Computed values

orthorhombic ordered Ta0.5Nb0.5P (Imm2) by PBE -> cell volume 127.7 Å³, number of atoms in the cell 8
hexagonal AlP (P-6m2) by r2SCAN+D3(BJ) -> cell volume 32.78 Å³, number of formula units Z 1, volume per atom 16.39 Å³
orthorhombic La2Pd4Ga3 (Cmce) by r2SCAN -> volume of the unit cell (36 atoms) 690.8 Å³, volume per atom 19.19 Å³
tetragonal RuSn2 (I4/mcm) by SevenNet-l3i5 (machine-learned potential) -> cell volume 240.9 Å³, number of formula units Z 4